Computed values

tetragonal SnCeMg (I4/mmm) by PBEsol => unit cell volume (Z = 4) 315.3 Å³
trigonal Sn3Pd3Cu2Au4 (P3m1) by r²SCAN => unit-cell volume (12 atoms) 233.8 Å³
cubic RuLuLiH6 (F-43m) by PBEsol => conventional cell volume 295.7 Å³, number of formula units Z 4
Rb3Ca2RhO6 (C2/m) by r²SCAN => cell volume V 376.1 Å³, number of formula units Z 2
orthorhombic PdSr2O4 (Pbam) by r²SCAN => volume of the conventional unit cell 198.5 Å³, number of formula units Z 2
tetragonal HgAuPd4As (P4/mmm) by r²SCAN => cell volume (7 atoms) 117.0 Å³
orthorhombic Cr2ZrHfN4 (Pmm2) by PBEsol => cell volume (8 atoms) 79.67 Å³, volume per atom 9.958 Å³
L12 HfPt3 (Pm-3m) by PBEsol => volume of the conventional unit cell (4 atoms) 63.33 Å³
cubic Ca3BaO4 (Pm-3m) by SevenNet-0 (machine-learned potential) => unit-cell volume 133.4 Å³, number of formula units Z 1
rhombohedral HfTiC2 (R-3m) by PBEsol => cell volume (hexagonal axes) 132.9 Å³, number of formula units Z 3, volume per atom 11.08 Å³
Ca2AgSi (Imma) by r²SCAN => unit-cell volume (16 atoms) 401.9 Å³
trigonal Ga5As3Te3 (P31m) by r²SCAN => cell volume V 292.8 Å³, number of atoms in the cell 11
Ag2LaSi2 (P4/mmm) by PBEsol => cell volume V (Z = 1) 95.70 Å³
V2MoWO10 (P-4) by PET-OMat-S (machine-learned potential) => unit cell volume 208.1 Å³, number of formula units Z 1
alpha-Sn (Fd-3m) by PET-MAD-S 1.6 (machine-learned potential) => unit-cell volume 285.0 Å³, number of atoms in the cell 8
cubic Laves phase Zn2Zr by SevenNet-0 (machine-learned potential) => unit-cell volume 407.7 Å³, number of formula units Z 8
trigonal Th3YN5 (P3m1) by r²SCAN => unit cell volume (9 atoms) 157.2 Å³
trigonal ScLuS2 (P-3m1) by r²SCAN => conventional cell volume 299.3 Å³, number of atoms in the cell 16, volume per atom 18.71 Å³
monoclinic BaPt2GeBi (P2_1/m) by PET-OMat-S (machine-learned potential) => unit cell volume 240.7 Å³, number of atoms in the cell 10, volume per atom 24.07 Å³
tetragonal Mo2Ti (I4/mmm) by PET-OMat-S (machine-learned potential) => unit cell volume 95.06 Å³, number of atoms in the cell 6, volume per atom 15.84 Å³
cubic GaVF3 (Pm-3m) by PBEsol => volume of the unit cell 67.49 Å³, number of formula units Z 1
Ni5ZnAl2 (Cmmm) by PBEsol => cell volume (16 atoms) 179.4 Å³, volume per atom 11.21 Å³
chalcopyrite CdGeP2 (I-42d) by optB88-vdW => unit cell volume 378.3 Å³, number of atoms in the cell 16, volume per atom 23.65 Å³
triclinic ZrHf5S2Se10 (P1) by HSE06+D3 => volume of the unit cell 453.6 Å³, number of atoms in the cell 18